DFT results

Within HSE06 with spin–orbit coupling, n-type carriers in trigonal Ge3SiO8 [P3221, trigonal] is found to have a thermoelectric power at 300 K and a carrier density of 1e+18 cm⁻³ of -393 μV/K, a thermoelectric power at 300 K and a carrier density of 1e+19 cm⁻³ of -204 μV/K and a thermoelectric power at 300 K and a carrier density of 1e+20 cm⁻³ of -63 μV/K.
Within r2SCAN with spin–orbit coupling, n-type carriers in tetragonal CaCu2O2 [I41/amd, tetragonal] is found to have a thermoelectric power at 300 K and a carrier density of 1e+18 cm⁻³ of -322 μV/K, a thermoelectric power at 300 K and a carrier density of 1e+19 cm⁻³ of -144 μV/K and a thermoelectric power at 300 K and a carrier density of 1e+20 cm⁻³ of -39 μV/K.
Holes in tetragonal Cu2BeSiTe4 [I-42m, tetragonal] was studied in r2SCAN with spin–orbit coupling (remark: The undoped crystal's own electrons and holes change the coefficient by 10 μV/K or more up to 10¹⁸ per cm³ at 300 K, up to 10¹⁹ at 600 K and up to 10²⁰ at 900 K, and the second set's often at heavier doping and lower temperature too. Those values, of which some even have their sign reversed, hang on the gap, and on giving electrons and holes the same relaxation time. r2SCAN usually makes a gap too narrow. HSE06 gives these bands a gap of 0.64 eV), where its thermoelectric power at 300 K and a carrier density of 1e+18 cm⁻³ equals 288 μV/K, its thermoelectric power at 300 K and a carrier density of 1e+19 cm⁻³ equals 177 μV/K, its thermoelectric power at 300 K and a carrier density of 1e+20 cm⁻³ equals 93 μV/K and its thermoelectric power at 300 K and a carrier density of 1e+21 cm⁻³ equals 34 μV/K.
Holes in orthorhombic Rb7Au5O2 [Immm, orthorhombic] was studied in r2SCAN with spin–orbit coupling (remark: The undoped crystal's own electrons and holes change the coefficient by 10 μV/K or more up to 10¹⁸ per cm³ at 600 K and up to 10²⁰ at 900 K, and the second set's often at heavier doping and lower temperature too. Those values, of which some even have their sign reversed, hang on the gap, and on giving electrons and holes the same relaxation time. r2SCAN usually makes a gap too narrow), where its thermoelectric power at 300 K and a carrier density of 1e+18 cm⁻³ equals 656 μV/K, its thermoelectric power at 300 K and a carrier density of 1e+19 cm⁻³ equals 458 μV/K, its thermoelectric power at 300 K and a carrier density of 1e+20 cm⁻³ equals 259 μV/K and its thermoelectric power at 300 K and a carrier density of 1e+21 cm⁻³ equals 61 μV/K.
Within HSE06 with spin–orbit coupling, holes in triclinic BiAs2S4 [P1, triclinic] is found to have a thermoelectric power at 300 K and a carrier density of 1e+18 cm⁻³ of 532 μV/K, a thermoelectric power at 300 K and a carrier density of 1e+19 cm⁻³ of 338 μV/K, a thermoelectric power at 300 K and a carrier density of 1e+20 cm⁻³ of 169 μV/K and a thermoelectric power at 300 K and a carrier density of 1e+21 cm⁻³ of 59 μV/K.
N-type carriers in triclinic InGa7O12 [P-1, triclinic] was studied in HSE06 with spin–orbit coupling, where its thermoelectric power at 300 K and a carrier density of 1e+18 cm⁻³ equals -324 μV/K, its thermoelectric power at 300 K and a carrier density of 1e+19 cm⁻³ equals -143 μV/K and its thermoelectric power at 300 K and a carrier density of 1e+20 cm⁻³ equals -39 μV/K.
Within r2SCAN with spin–orbit coupling, n-type carriers in melilite-type Sr2ZnGe2O7 is found to have a thermoelectric power at 300 K and a carrier density of 1e+18 cm⁻³ of -376 μV/K, a thermoelectric power at 300 K and a carrier density of 1e+19 cm⁻³ of -188 μV/K and a thermoelectric power at 300 K and a carrier density of 1e+20 cm⁻³ of -56 μV/K.
Electrons in YBi(BO3)2 [R-3] was studied in r2SCAN with spin–orbit coupling, where its thermoelectric power at 300 K and a carrier density of 1e+18 cm⁻³ equals -661 μV/K, its thermoelectric power at 300 K and a carrier density of 1e+19 cm⁻³ equals -463 μV/K, its thermoelectric power at 300 K and a carrier density of 1e+20 cm⁻³ equals -269 μV/K and its thermoelectric power at 300 K and a carrier density of 1e+21 cm⁻³ equals -104 μV/K.
Within HSE06 with spin–orbit coupling, holes in trigonal BaAgScF6 [P-31c, trigonal] (remark: The holes are so heavy that they may hop rather than move in bands, which the calculation assumes) is found to have a thermoelectric power at 300 K and a carrier density of 1e+18 cm⁻³ of 843 μV/K, a thermoelectric power at 300 K and a carrier density of 1e+19 cm⁻³ of 645 μV/K, a thermoelectric power at 300 K and a carrier density of 1e+20 cm⁻³ of 446 μV/K and a thermoelectric power at 300 K and a carrier density of 1e+21 cm⁻³ of 247 μV/K.
N-type carriers in scheelite lutetium niobate [I41/a, tetragonal] was studied in r2SCAN with spin–orbit coupling, where its thermoelectric power at 300 K and a carrier density of 1e+18 cm⁻³ equals -747 μV/K, its thermoelectric power at 300 K and a carrier density of 1e+19 cm⁻³ equals -549 μV/K, its thermoelectric power at 300 K and a carrier density of 1e+20 cm⁻³ equals -354 μV/K and its thermoelectric power at 300 K and a carrier density of 1e+21 cm⁻³ equals -169 μV/K.
N-type carriers in tetragonal zinc orthotitanate (Zn2TiO4) [P4322, tetragonal] was studied in HSE06 with spin–orbit coupling, where its thermoelectric power at 300 K and a carrier density of 1e+18 cm⁻³ equals -562 μV/K, its thermoelectric power at 300 K and a carrier density of 1e+19 cm⁻³ equals -365 μV/K, its thermoelectric power at 300 K and a carrier density of 1e+20 cm⁻³ equals -180 μV/K and its thermoelectric power at 300 K and a carrier density of 1e+21 cm⁻³ equals -56 μV/K.
Holes in orthorhombic Rb3IO5 [Cmcm, orthorhombic] was studied in r2SCAN with spin–orbit coupling (remark: The holes are so heavy that they may hop rather than move in bands, which the calculation assumes), where its thermoelectric power at 300 K and a carrier density of 1e+18 cm⁻³ equals 759 μV/K, its thermoelectric power at 300 K and a carrier density of 1e+19 cm⁻³ equals 561 μV/K, its thermoelectric power at 300 K and a carrier density of 1e+20 cm⁻³ equals 363 μV/K and its thermoelectric power at 300 K and a carrier density of 1e+21 cm⁻³ equals 172 μV/K.